DFT results

When Ge-site N in cubic antiperovskite Ca3GeO (in the growth environment that most promotes this defect) is calculated with r2SCAN with HSE06 band edges, the formation energy with Fermi level in mid gap is 2.88 eV.

When a Rb-site vacancy in rubidium strontium thorium sulfide (Rb2SrThS4) (#10) (1a site (0, 0, 0), most favorable growth conditions for the defect) is calculated with r2SCAN+rVV10 with HSE06 band edges (remark: further charges may be stable), the formation energy with Fermi level in mid gap is 0.33 eV.

We ran r2SCAN with HSE06 band edges on interstitial O in La2YRhO6 (P21/c) (in the growth that favours it most) (remark: further charges may be stable) and found that its formation energy with Fermi level in mid gap is 1.31 eV.

We ran r2SCAN with HSE06 band edges on interstitial N in LiBeN (P21/c) (in the growth that favours it most) and found that its formation energy with Fermi level in mid gap is 3.69 eV.

When P-site As in magnesium tetraphosphide (#14) (at (0.25, 0.21, 0.75), Wyckoff 4e, for the growth condition that minimizes the defect's E_f) is calculated with r2SCAN with HSE06 band edges, the formation energy with Fermi level in mid gap is 0.11 eV.

We ran r2SCAN+rVV10 with HSE06 band edges on Se-site F in cadmium selenide (#186) (Wyckoff 2b, x = 1/3, y = 2/3, z = 0.44, at the chemical potential limit most favourable to the defect) and found that its formation energy with Fermi level in mid gap is 0.64 eV.

We ran r2SCAN with HSE06 band edges on Dy-site Y in dysprosium(III) oxide (#206) (8a site (0, 0, 0), most favorable growth conditions for the defect) and found that its formation energy with Fermi level in mid gap is -0.06 eV.

When an O-site vacancy in barium magnesium molybdenum oxide (Ba2MgMoO6) (#225) (in the growth environment that most promotes this defect) is calculated with r2SCAN with HSE06 band edges (remark: further charges may be stable), the formation energy with Fermi level in mid gap is -1.45 eV.

We ran r2SCAN with HSE06 band edges on O-site Cl in Bi2O6S (#15) (8f site at (0.25, 0.47, 0.62), most favorable growth conditions for the defect) and found that its formation energy with Fermi level in mid gap is 1.50 eV.

We ran r2SCAN+rVV10 with HSE06 band edges on interstitial H in Ag3NbSe2S2 (Cmm2) (in the growth that favours it most) and found that its formation energy with Fermi level in mid gap is 2.11 eV.

When H in an interstitial position in rubidium lithium molybdate (#9) (in the growth environment that most promotes this defect) is calculated with r2SCAN with HSE06 band edges, the formation energy with Fermi level in mid gap is 1.00 eV.

When Ca-site Li in barium calcium tungstate (#87) (in the growth environment that most promotes this defect) is calculated with r2SCAN with HSE06 band edges, the formation energy with Fermi level in mid gap is -0.30 eV.

We ran r2SCAN with HSE06 band edges on Pd in an interstitial position in diamond (carbon) (in the growth environment that most promotes this defect) and found that its formation energy with Fermi level in mid gap is 22.63 eV.

When Sn-site N in SnGa4Sb2Se (#121) (in the growth environment that most promotes this defect) is calculated with r2SCAN+rVV10 with HSE06 band edges, the formation energy with Fermi level in mid gap is 2.83 eV.

We ran r2SCAN+rVV10 with HSE06 band edges on antisite Al on the Ga sublattice in gallium aluminum antimonide (Ga2AlSb3) (#119) (in the growth environment that most promotes this defect) and found that its formation energy with Fermi level in mid gap is 0.03 eV.

We ran r2SCAN with HSE06 band edges on S-site P in scandium sesquisulfide (#70) (32h site at (0.12, 0.37, 0.21), under the most favorable growth conditions for the defect) (remark: further charges may be stable) and found that its formation energy with Fermi level in mid gap is 1.48 eV.

We ran r2SCAN with HSE06 band edges on Li-site Fe in pentalithium aluminate (#61) (growth environment most conducive to this defect, lattice site 8c (0.17, 0.62, 0.61)) and found that its formation energy with Fermi level in mid gap is 1.30 eV.

We ran r2SCAN with HSE06 band edges on the Ac self-interstitial in AcSF (#129) (in the growth environment that most promotes this defect) (remark: further charges may be stable) and found that its formation energy with Fermi level in mid gap is 2.64 eV.

When antisite Cd on the Hg sublattice in ordered Hg0.5Cd0.5O (#166) (chemical potential limit: equilibrium with host decomposition phases) is calculated with r2SCAN with HSE06 band edges, the formation energy with Fermi level in mid gap is 1.10 eV.

We ran r2SCAN with HSE06 band edges on Sr-site Nd in β-strontium cyanamide (#166) (in the growth environment that most promotes this defect) (remark: further charges may be stable) and found that its formation energy with Fermi level in mid gap is -0.18 eV.

When Mg vacancy in β-MgMoO4 (C2/m) (site 4g at 0 0.18 0, in the growth that favours it most) is calculated with r2SCAN with HSE06 band edges (remark: further charges may be stable), the formation energy with Fermi level in mid gap is 2.33 eV.

When H in an interstitial position in PdGeSeS2 (#12) (in the growth environment that most promotes this defect) is calculated with r2SCAN+rVV10 with HSE06 band edges (remark: further charges may be stable), the formation energy with Fermi level in mid gap is 1.14 eV.

We ran r2SCAN with HSE06 band edges on Y-site Mg in Y3Ga5O12 garnet (in the growth environment that most promotes this defect) (remark: further charges may be stable) and found that its formation energy with Fermi level in mid gap is 1.31 eV.

We ran r2SCAN+rVV10 with HSE06 band edges on Te on Mo's site in CdMoTeO6 (P-421m) (in the growth that favours it most) and found that its formation energy with Fermi level in mid gap is 1.21 eV.

When N on S's site in RuSbS (P21/c) (in the growth that favours it most) is calculated with r2SCAN with HSE06 band edges, the formation energy with Fermi level in mid gap is 2.91 eV.

When Ba-site La in B1 barium selenide (in the growth environment that most promotes this defect) is calculated with r2SCAN+rVV10 with HSE06 band edges, the formation energy with Fermi level in mid gap is -1.00 eV.

When a Si-site vacancy in manganese aluminum silicide (MnAlSi) (#107) (in the growth environment that most promotes this defect) is calculated with r2SCAN with HSE06 band edges (remark: further charges may be stable), the formation energy with Fermi level in mid gap is 2.34 eV.

When H in an interstitial position in 6H-silicon carbide (in the growth environment that most promotes this defect) is calculated with r2SCAN with HSE06 band edges, the formation energy with Fermi level in mid gap is 2.77 eV.

We ran r2SCAN+rVV10 with HSE06 band edges on Ba-site Na in B1 barium telluride (in the growth environment that most promotes this defect) (remark: further charges may be stable) and found that its formation energy with Fermi level in mid gap is 0.18 eV.

We ran r2SCAN+rVV10 with HSE06 band edges on a Bi-site vacancy in Bi3AsTe6 (#160) (3a site (0, 0, 0.51), most favorable growth conditions for the defect) and found that its formation energy with Fermi level in mid gap is 0.42 eV.

We ran r2SCAN with HSE06 band edges on O-site C in quartz-type boron arsenate (#152) (growth environment most conducive to this defect, lattice site 6c (0.13, 0.72, 0.29)) (remark: further charges may be stable) and found that its formation energy with Fermi level in mid gap is 6.73 eV.

We ran r2SCAN+rVV10 with HSE06 band edges on Ag-site Tb in silver magnesium gallium selenide (AgMgGaSe3) (#8) (in the growth environment that most promotes this defect) (remark: further charges may be stable) and found that its formation energy with Fermi level in mid gap is 2.26 eV.